Calculated properties

compound, space group, system, functional, remark, result, experiment
BiSb3Te3S3, Cm, -, r²SCAN+rVV10, -, layer step in vacuum level 0.43 eV; layer thickness between outermost nuclei 7.13 Å; layer spacing in the crystal 10.06 Å; shortest contact between layers 3.81 Å, -
CoMnO4, P-1, -, r²SCAN+U, -, largest spin moment within a sphere 2.50 μB, -
AgBiTe2 (silver bismuth telluride), R-3m, starting from the R-3m structure, PET-OMAD-S (machine-learned potential), -, formation energy -0.1 eV per atom, -
C5H10N2NiO8, P-1, 2 GPa, rVV10, -, lowest optical phonon at the zone centre (negative if imaginary) 56.75 cm⁻¹, -
RbLa2CuSe4, Cmcm, -, r²SCAN+rVV10 shifted to the HSE06 gap, -, refractive index at long wavelengths 2.46; electronic permittivity 6.06; refractive index at 589 nm 2.67; birefringence at long wavelengths 0.126; birefringence at 589 nm 0.194; onset of direct absorption at 1 per μm 2.85 eV, -
Si2N2O glass, -, "point defect Au_{i}, averaged over sites", HSE06, this method missed its lab check in oxides; a learned potential made the glass, vertical level above valence band (charge +1 to 0) 3.94 eV; vertical level below conduction band (charge +1 to 0) 0.75 eV; vertical level above valence band (charge 0 to +1) 1.07 eV; vertical level below conduction band (charge 0 to +1) 3.62 eV; vertical level above valence band (charge 0 to -1) 3.64 eV; vertical level below conduction band (charge 0 to -1) 1.05 eV, -
Sc2AuAlC, P4/mmm, -, r²SCAN, -, shear modulus 76.7 GPa; Young's modulus 192 GPa; Poisson ratio 0.25; density 6.72 g/cm³; hydrostatic bulk modulus 127 GPa; universal anisotropy index 0.10, -
Y2MgZrO6, P21/c, at T = 300 K, r²SCAN, -, median free path (heat carriers) 26 nm; median speed (heat carriers) 3.5 km/s; median lifetime (heat carriers) 6.3 ps, -
BeO(10-10) covered by Ga(100), -, -, r²SCAN+rVV10, -, shortest distance across 2.26 Å; interface dipole 0.77 eV, -
C18H32N8O2, P-1, -, r²SCAN+rVV10 shifted to the HSE06 gap, -, refractive index at long wavelengths 1.68; electronic permittivity 2.81; refractive index at 589 nm 1.71; birefringence at long wavelengths 0.244; birefringence at 589 nm 0.284; Abbe number 24, -
Zr2TiAgC, P4/mmm, -, r²SCAN, -, nearest neighbours (Ti–C) 2.11 Å; nearest neighbours (Zr–C) 2.27 Å; nearest neighbours (Zr–Ag) 3.09 Å, -
Y4Au3Li, P4/mmm, -, r²SCAN, without LO-TO splitting, highest zone-center phonon 326 cm⁻¹, -
CsCrP2O7, P21/c, "(100) surface, ending in O over O, from the bulk band edges", r²SCAN+U, -, surface ionization energy 7.0 eV, -
K2CuCl4·2H2O, P42/mnm, -, r²SCAN+rVV10, -, density 2.52 g/cm³; energy above competing phases -3 meV/atom; cohesive energy 3.42 eV/atom, density 2.392 g/cm³
Cu2MgSnS4, I-42m, V on Sn's site, r²SCAN with HSE06 band edges, -, unpaired electrons (charge +1) 0.00; unpaired electrons (charge 0) 1; unpaired electrons (charge -1) 2, -
interface between NiAl(110) and CuAl2-type W2B(101), -, -, r²SCAN+rVV10, -, work of separation 3.72 J/m²; work of adhesion (at most twice the metal's surface energy) 3.72 J/m²; contact angle 30 degrees; spacing 2.03 Å, -
La2CoGa6, Fm-3m, -, r²SCAN, -, nearest neighbours (Co–Ga) 2.49 Å; nearest neighbours (La–Ga) 3.15 Å, -
CoPt2Cu, P4/mmm, -, r²SCAN, -, elastic constant C12 114.3 GPa; elastic constant C13 172.9 GPa; elastic constant C33 272.4 GPa; elastic constant C44 108.7 GPa; largest spin moment on one atom 2.187 μB; Poisson's ratio (Hill average) 0.323, -
Tc2ZnSi3, C2/c, -, r²SCAN, -, bulk modulus 217 GPa, -
CaCu4Au8, I4/mmm, -, r²SCAN, -, states at Fermi level with spin-orbit coupling 0.26 per eV per atom, -
SrPt2Zn3, P6/mmm, -, r²SCAN, -, width of hyperbolic range 0.00 eV; mean interband ε2 from 800 to 2500 nm 34, -
PrSbO4, P21/c, -, r²SCAN, -, mean Bader charge (Pr) 2.31 e; mean Bader charge (Sb) 3.04 e; mean Bader charge (O) -1.34 e, -
Sr3BiO6, R-3, -, r²SCAN, "may be too low, without LO-TO splitting", highest phonon frequency 572 cm-1, -
C49 titanium digermanide, -, -, r²SCAN, -, formation energy -0.4 eV per atom, -
spinel zinc gallate, -, -, r²SCANh, -, theoretical least direct gap 4.41 eV, -
SbBSeS3, P212121, -, r²SCAN+rVV10, -, theoretical least direct gap 1.44 eV, -
"Al–Si–B–Mg–O–N glass (17.5 at.% Al, 10.4 at.% Si, 7.2 at.% B, 4.8 at.% Mg, 55.3 at.% O and 4.8 at.% N)", -, -, r²SCAN+rVV10, a learned potential made the glass, mean Born charge (Al) 2.75 e; mean Born charge (B) 2.06 e; mean Born charge (Mg) 2.07 e; mean Born charge (N) -1.99 e; mean Born charge (O) -1.73 e; mean Born charge (Si) 3.15 e, -
scandium aluminate perovskite, Pnma, "point defect N_{O}, defect on 8d at 0.19, 0.56, 0.69, under the growth conditions where it forms most easily", r²SCAN with HSE06 band edges, further charges may be stable, formation energy with Fermi level in mid gap 1.49 eV, -
bixbyite yttrium oxide, -, Ge_{Y}-H_{i}, PBE0, -, binding energy (positive if they attract) (Ge_Y(+1) + H_i(+1) → Ge_Y–H_i(+2)) 0.31 eV; binding energy (positive if they attract) (Ge_Y(+1) + H_i(-1) → Ge_Y–H_i(0)) 0.83 eV; binding energy (positive if they attract) (Ge_Y(-1) + H_i(-1) → Ge_Y–H_i(-2)) -0.13 eV, -
Ge3Si, P-4m2, at 2 GPa, LDA, doubtful: the gap is so narrow that the bands may be inverted, electron effective mass 0.10 electron masses, -
BaInF5, C2/c, -, r²SCAN+SOC, -, valence spin splitting 0.00 meV; valence spin splitting coefficient α 0.00 eV Å; conduction spin splitting 0.00 meV; conduction spin splitting coefficient α 0.00 eV Å, -
Hg2PuF8, C2, -, r²SCAN, -, electron effective mass 27.00 electron masses, -